Computed values

Q: What does r2SCAN give for Ba$_3$Fe$_4$O$_{10}$Sr [C2]?
A: The cell volume (36 atoms) is 565.2 Å³.

Task: estimate the MACE-MPA-0 (machine-learned potential) result for Ba$_2$Hf$_3$O$_9$Sr [P$\bar{3}$m1].
Answer: cell volume (Z = 1) 219.7 Å³

Task: estimate the r2SCAN result for B$_2$Co$_5$Sc$_3$ [P4/mbm].
Answer: cell volume (Z = 2) 237.0 Å³ and volume per atom 11.85 Å³

Task: estimate the r2SCAN result for Ag2BeSiSe4 [I-4].
Answer: cell volume (Z = 2) 357.4 Å³

Q: What does r2SCAN give for Co$_2$RuW [I$\bar{4}$m2]?
A: The cell volume is 101.3 Å³, the number of formula units Z is 2 and the volume per atom is 12.66 Å³.

Task: estimate the r2SCAN+U result for Na2CuZrO4 [C2/m].
Answer: cell volume (Z = 2) 186.1 Å³

Q: What does LDA give for Hg$_2$STe [P4/mmm]?
A: The cell volume is 93.47 Å³ and the number of formula units Z is 1.

Q: What does r2SCAN give for Ge$_4$Pd$_3$Ru [Pm]?
A: The cell volume is 125.6 Å³ and the number of atoms in the cell is 8.